Crystal & Symmetry & Method & Remark & Magnetic moment [μB/formula unit] \\
\hline
tetragonal TiFe₄S₄ & I4/m, no. 87 & LDA & another spin order may be lower & 10.48 \\